First-principles data

## Au
DFT (r2SCAN) results
ε″ (interband, 0.5 eV): 0.00
ε″ (interband, 0.75 eV): 0.00
ε″ (interband, 1 eV): 0.00
ε″ (interband, 1.25 eV): 0.00
ε″ (interband, 1.5 eV): 0.00

## Ba5Sc2Nb3Te5 (space group I4/mmm)
DFT (PBEsol) results
modulus of rigidity (G): 19 GPa
Young's modulus of elasticity: 50 GPa

## La$_{3}$Mg$_{3}$Al$_{8}$ (space group Immm, orthorhombic)
DFT (r2SCAN) results
free-carrier plasma energy without interband screening: 2.89 eV
lowest bare plasma energy over all polarisations: 2.23 eV
lowest plasmon energy ħω_pl: 12.81 eV
−Re(ε)/Im(ε) at a wavelength of 633 nm: 0.05
solar absorptance of an opaque sample: 38 %
light transmittance τ$_{v}$ of a 10 nm layer: 16 %

## SrSe$_{2}$ (space group I4/mcm, tetragonal)
r²SCAN+rVV10 results
energy above the convex hull: 6 meV atom⁻¹
cohesive energy E$_{c}$: 4.03 eV per atom
crystallographic density D$_{x}$: 4.97 g/cm3

## Sr2Rh (space group Fm-3m)
DFT-LDA results
lowest ω$_{opt}$(Γ) (< 0 if imaginary): 107.5 cm⁻¹

## CuCoSe$_{6}$ (space group P-1, triclinic)
hybrid DFT (HSE06) results
calculated electronic band gap: 0.0 eV

## KAs$_{4}$O$_{6}$(N$_{3}$) (space group P6/mmm, hexagonal)
DFT (r2SCAN) results
energy above the convex hull: 99 meV atom⁻¹
cohesive energy E$_{c}$: 4.11 eV per atom
crystallographic density D$_{x}$: 3.49 g/cm3

## Zr$_{4}$Ga$_{2}$Al$_{9}$Si (space group Pmmm, orthorhombic)
DFT (r2SCAN) results
free-carrier plasma energy without interband screening: 4.31 eV
lowest bare plasma energy over all polarisations: 2.84 eV
lowest plasmon energy ħω_pl: 16.26 eV
solar absorptance of an opaque sample: 42 %
light transmittance τ$_{v}$ of a 10 nm layer: 15 %
width of the energy range where the principal components of Re ε differ in sign: 0.00 eV

## RhCo$_{7}$ (space group Fm-3m, cubic), ε$_{biax}$ = +3% in the (001) plane
PET-OMat-S (machine-learned potential) results
strain energy per atom: 11.85 meV atom⁻¹
average in-plane stress (σ$_{xx}$ + σ$_{yy}$)/2 (tensile > 0): 5.191 GPa

## palladium diselenide monolayer supported on niobium(110)
r²SCAN+rVV10 results
remark: the sheet didn't stay whole
unrelaxed separation energy per unit area: 4.97 J/m2
vertical distance between the monolayer and the surface: 2.03 Å
contact work function: 4.69 eV
vacuum level change (sheet-covered minus bare surface): 0.608 eV

## TiNbC2 (space group P4/mmm)
DFT (r2SCAN) results
Ti 3d contribution to N(E$_{F}$) in states per eV per Ti atom: 0.44
Nb 4d contribution to N(E$_{F}$) in states per eV per Nb atom: 0.42
C 2p contribution to N(E$_{F}$) in states per eV per C atom: 0.15

## Mg4P6N12Se (space group I-43m), (100) surface, ending in half a plane of P over 2 Mg
DFT (r2SCAN) results
E$_{surf}$: 2.0 J/m2

## RhPtCuIn (space group F-43m, cubic)
DFT (r2SCAN) results
ε″ (interband, 3 eV): 11
ε″ (interband, 5 eV): 6.9

## RuAgF$_{6}$ (space group P-31c, trigonal)
DFT (r2SCAN) results
VRH shear modulus G: 6.59 GPa
modulus of elasticity (Hill average): 17.46 GPa
c$_{11}$: 23.39 GPa
c$_{12}$: 10.88 GPa

## ZrNb$_{3}$C$_{4}$ (space group R-3m, rhombohedral)
DFT (r2SCAN) results
crystallographic density D$_{x}$: 7.44 g/cm3
energy above the convex hull of competing phases: 9 meV atom⁻¹
cohesive energy E$_{c}$: 7.66 eV per atom
Fermi-level density of states: 0.34 per eV per atom

## NbPtPd$_{4}$ (space group P2/m, monoclinic)
r²SCAN-L results
DOS near E$_{F}$ (about ±0.4 eV): 0.708 states/eV per atom

## C$_{12}$H$_{14}$O$_{2}$ (space group P-1, triclinic)
r²SCAN+rVV10 results
E$_{f}$: -0.2 eV per atom

## Ca$_{2}$Au$_{3}$Si (space group Cm, monoclinic)
DFT (r2SCAN) results
elastic modulus c$_{46}$: 6.3 GPa

## Nb$_{2}$Se (space group C2/m, monoclinic), wavelength: 555, thickness: 200
DFT (PBEsol) results
b*: 3
C*$_{ab}$: 3
flat-surface solar absorptance: 42 %
visible light transmittance of a film 200 nm thick: 0.00 %
spectral bandwidth of optical hyperbolicity: 0.00 eV
polarised reflectance contrast ΔR at 555 nm: 4 points

## Ag$_{2}$PbGaF$_{8}$ (space group P2/m, monoclinic)
DFT (r2SCAN) results
Ga quadrupolar coupling constant C$_{Q}$ (absolute value): 12.6 MHz
highest nuclear quadrupole resonance frequency of gallium: 6.53 MHz

## Sr$_{2}$PtP (space group Amm2, orthorhombic)
vdW-DF2 results
calculated electronic band gap: 0.0 eV

## NH$_{4}$Sn(HPO$_{4}$)F (space group Pnma, orthorhombic)
r²SCAN+rVV10 results
ΔE(VB1–VB2): 0.00 eV

## cubic BAs, C$_{\mathrm{As}}$-V$_{\mathrm{B}}$
DFT (r2SCAN) results
(0/-) level relative to the valence band maximum: 0.39 eV
(-/2-) level relative to the valence band maximum: 0.82 eV
(2-/3-) level relative to the valence band maximum: 1.28 eV

## Sr$_{4}$MgTe$_{5}$ (space group I4/mmm, tetragonal)
DFT (PBEsol) results
mean atomic volume: 34 A^3/atom

## AuAsO$_{3}$ (space group C2/m, monoclinic)
DFT (r2SCAN) results
average on-site force constant of Au: 179 N/m
average on-site force constant of As: 531 N/m
average on-site force constant of O: 271 N/m

## Li$_{2}$AuIn (space group F-43m, cubic), holes
HSE06 + SOC results
Seebeck coefficient α for a doping density of 1e+18/cm³ at 600 K: 0 μV K⁻¹
Seebeck coefficient α for a doping density of 1e+19/cm³ at 600 K: 0 μV K⁻¹
Seebeck coefficient α for a doping density of 1e+20/cm³ at 600 K: 0 μV K⁻¹
Seebeck coefficient α for a doping density of 1e+21/cm³ at 600 K: -1 μV K⁻¹

## Sc$_{2}$Se$_{2}$Te (space group Immm, orthorhombic), ε$_{biax}$ = +0.5% in the (100) plane
PBEsol on HSE06 bands + SOC results
electron mobility averaged over all directions at room temperature: 55.26 cm² V⁻¹ s⁻¹
average in-plane electron mobility at room temperature (strain plane): 62.17 cm² V⁻¹ s⁻¹
μ$_{e}$ at room temperature (⊥ strained plane): 41.45 cm² V⁻¹ s⁻¹
hole mobility μ$_{h}$ at room temperature (averaged over directions): 198.2 cm² V⁻¹ s⁻¹
average μ$_{h}$ in the strain plane at room temperature: 141.6 cm² V⁻¹ s⁻¹
mobility of holes along the normal to the strained plane at room temperature: 311.4 cm² V⁻¹ s⁻¹

## CaZrPd$_{2}$ (space group P4/mmm, tetragonal)
DFT (r2SCAN) results
plasma energy ħω_p: 4.60 eV
rms Fermi velocity ⟨v_F²⟩^(1/2): 5.18 ×10⁵ m/s
figure of merit ρ$_{0λ}$: 12.8 ×10⁻¹⁶ Ω m²
lowest plasma frequency ω$_{p}$: 3.91 eV
maximum plasma energy ħω_p: 4.91 eV
ρλ product along the best axis: 11.8 ×10⁻¹⁶ Ω m²

## CsBeCl3 (space group C2/m)
DFT (r2SCAN) results
mean atomic volume: 29 A^3/atom

## PdTeO$_{3}$ (space group C2/m, monoclinic)
r²SCAN+rVV10 results
calculated electronic band gap: 0.4 eV

## Sc$_{2}$RhPt$_{3}$Si$_{4}$ (space group P-4m2, tetragonal)
DFT (r2SCAN) results
modulus of rigidity (G): 59.1 GPa
Young's modulus of elasticity: 160 GPa
Poisson's ratio: 0.35
crystallographic density D$_{x}$: 9.25 g/cm3
K: 178 GPa
Ranganathan–Ostoja-Starzewski anisotropy index: 0.42

## Sc2ZnAl3 (space group P63/mmc), (10-10) surface, 4.6 Å film
HISS results
calculated electronic band gap: 0.0 eV